[r²SCAN] Ta₃Re₂Au₂ (space group No. 139): bulk modulus K = 257 GPa
[DD-RSH-CAM] In₄As₃P (space group No. 215), Mg replacing In (Mg_{In}): (1-/0) defect level above the top of the valence band = 0.03 eV, (1-/0) defect level below the bottom of the conduction band = 0.69 eV
[r2SCAN+rVV10] Co₂MnSi(111) [Fm-3m]/InGaO₃(0001) [P6₃/mmc] stack (remark: this method failed a lab check: work of separation): ideal work of separation = 2.23 J/m2
[r²SCAN] TiMnSi (space group P-62m): imaginary part of the interband dielectric function at 3 eV = 15, imaginary part of the interband dielectric function at 5 eV = 7.7
[r2SCAN+SOC] CsCl-type LiAg (remark: The undoped crystal's own electrons and holes change the coefficient by 10 μV/K or more up to 10²⁰ per cm³ at 300 K, up to 10²¹ at 600 K and up to 10²¹ at 900 K, and the second set's often at heavier doping and lower temperature too. Those values, of which some even have their sign reversed, hang on the overlap, and on giving electrons and holes the same relaxation time. r2SCAN can close a real gap. HSE06 gives these bands no gap): undoped Seebeck coefficient at 300 K in the density-of-states scattering model = 0 μV/K, undoped Seebeck coefficient at 600 K in the density-of-states scattering model = 1 μV/K, undoped Seebeck coefficient at 900 K in the density-of-states scattering model = 2 μV/K
[r²SCAN] La₄Ag₃In (space group No. 166): real part of the dielectric function at 633 nm = -2.1, imaginary dielectric function ε2(633 nm) = 16
[r²SCAN] Mg6RhPd (space group I4/mmm): Drude plasma energy ħΩ_p = 5.47 eV, root-mean-square Fermi velocity = 7.92 ×10⁵ m/s, interconnect figure of merit ρλ = 13.9 ×10⁻¹⁶ Ω m², lowest Drude plasma frequency = 4.89 eV, largest principal value of ωp = 5.74 eV, resistivity scaling figure of merit ρλ for the best axis = 13.1 ×10⁻¹⁶ Ω m²
[r2SCAN+rVV10 with HSE06 band edges] AgMg2InSe4 (space group I-42m), Zn on In's site: (1-/0) defect level above the top of the valence band = 0.26 eV, (1-/0) defect level below the bottom of the conduction band = 1.95 eV
[r²SCAN] Y₂Rh₅P₂ (space group No. 123): real part of the dielectric function at 633 nm = -0.97, imaginary dielectric function ε2(633 nm) = 25
[r²SCAN] BaNi2P4 (space group Fddd): resistivity × MFP, worst axis = 35.0 ×10⁻¹⁶ Ω m²
[r²SCAN] MgZn2S3 (space group Cc): theoretical density = 3.38 g/cc, energy relative to the most stable decomposition products = 20 meV atom⁻¹, cohesion energy = 3.45 eV atom⁻¹
[r2SCAN+rVV10] La4Co (space group I41/amd): ΔEf = -0.03 eV atom⁻¹
[r²SCAN] NbPd2Pt (space group Pmmn): C_abs/V of a small sphere in water (400–700 nm) = 7.6 μm²/μm³, C_abs/V of a small sphere in water (700–1350 nm) = 3.2 μm²/μm³
[HSE] BiAlF₆ (space group No. 148): theoretical smallest valence-to-conduction band separation at the same k-point = 7.07 eV, theoretical band gap with SOC = 6.04 eV, theoretical minimum direct band gap with spin-orbit coupling = 6.07 eV
[HISS] Mo₄Se₃ (space group No. 166): theoretical energy band gap = 0.00 eV
[r2SCAN+rVV10] RbSnSbSe₃ (space group No. 11): convex hull distance ΔE_hull = 49 meV atom⁻¹, cohesion energy = 3.19 eV atom⁻¹, theoretical density = 4.84 g/cc, formation energy with SOC = -0.649 eV atom⁻¹